DFT results

MgPb2Zn3Se6 (P31m) | PET-OMat-S+D3(BJ) (machine-learned potential) | unit cell volume 333.4 Å³ | number of formula units Z 1
Ba2ZnTeO6 (R-3m) | GGA-PBEsol | unit cell volume (hexagonal axes) 837.1 Å³ | number of atoms in the cell 60
MoIr2Zn (P4/mmm) | r²SCAN | volume of the unit cell (4 atoms) 56.84 Å³
Ca2AuN (R3m) | GGA-PBEsol | cell volume V (hexagonal axes, 12 atoms) 233.8 Å³
BaSrPdCu (R3m) | r2SCAN+rVV10 | volume of the conventional unit cell (hexagonal axes, 12 atoms) 405.2 Å³
BaSm2ZnO5 (Pnma) | BLYP | unit cell volume (Z = 4) 559.4 Å³
Ba2LaBiO6 (Fm-3m) | rMS-RPBEl | cell volume (40 atoms) 709.9 Å³ | volume per atom 17.75 Å³
Sc6Ru2Li3Ag (I4mm) | r2SCAN+rVV10 | cell volume (Z = 2) 461.6 Å³ | volume per atom 19.23 Å³
CaHfGeO5 (C2/c) | r²SCAN | unit cell volume 424.6 Å³ | number of atoms in the cell 32
AuFe2Zn (P4/mmm) | PET-OMat-S (machine-learned potential) | unit cell volume (Z = 1) 55.61 Å³
AgCoGaF6 (P321) | PBE+U | volume of the unit cell 361.0 Å³ | number of formula units Z 3
YCuSe2 (C2/m) | GGA-PBEsol | volume of the conventional unit cell 354.3 Å³ | number of atoms in the cell 16
La2Pt2Al (Immm) | MS-B86bl | unit cell volume (Z = 2) 227.8 Å³
Sn3SiO8 (Pmmm) | SevenNet-0 (machine-learned potential) | volume of the unit cell 137.5 Å³ | number of formula units Z 1 | volume per atom 11.46 Å³
Rb2SeBr4Cl2 (I4/mmm) | r2SCAN+rVV10 | volume of the conventional unit cell 546.7 Å³ | number of atoms in the cell 18 | volume per atom 30.37 Å³
xenon dibromide (Pmma) | r2SCAN+rVV10 | cell volume V (Z = 18) 2155 Å³ | volume per atom 39.90 Å³
LaAu3(CN)6·3H2O (P63/mcm) | r2SCAN+rVV10 | unit cell volume (50 atoms) 683.5 Å³
PrNiON (Pmmm) | GGA-PBEsol | unit-cell volume (Z = 1) 46.31 Å³
BeAg2SnSe4 (I-4) | PET-MAD-S 1.6 (machine-learned potential) | cell volume V 392.6 Å³ | number of formula units Z 2 | volume per atom 24.54 Å³
La3CuGa2 (Pnma) | r²SCAN | volume of the conventional unit cell (24 atoms) 650.6 Å³
HfZrGeTiO8 (P2) | LDA+U | unit cell volume 148.3 Å³ | number of formula units Z 1 | volume per atom 12.36 Å³
Rb4Ge(P2Se6)2 (Pca21) | GGA-PBEsol | unit-cell volume (Z = 4) 2500 Å³
lithium trititanate (P21/m) | r²SCAN | volume of the unit cell 260.6 Å³ | number of atoms in the cell 24 | volume per atom 10.86 Å³
WZr3Si3Ge (Pm) | PET-OMat-S (machine-learned potential) | volume of the conventional unit cell 136.9 Å³ | number of formula units Z 1
Nb2S2SeTe (P3m1) | PBE+D3(BJ) | unit cell volume 124.4 Å³ | number of atoms in the cell 6
K2CdSnS4 (C2) | HSE | cell volume V (16 atoms) 469.4 Å³
In5As3Sb2 (Imm2) | BEEF-vdW | volume of the unit cell (20 atoms) 659.5 Å³ | volume per atom 32.98 Å³
Ga2TeSe (R3m) | r2SCAN+D3(BJ) | cell volume (hexagonal axes, 12 atoms) 328.0 Å³
hafnium germanate (Cmmm) | GGA-PBEsol | unit cell volume 132.6 Å³ | number of atoms in the cell 12
TiTa2NiAl8 (Pmm2) | r²SCAN | unit cell volume (12 atoms) 181.8 Å³
rock-salt lithium bromide (Fm-3m) | GGA-PBEsol | conventional cell volume (8 atoms) 158.4 Å³
BiFeSiO5 (Cc) | r2SCANh | cell volume V 379.5 Å³ | number of atoms in the cell 32 | volume per atom 11.86 Å³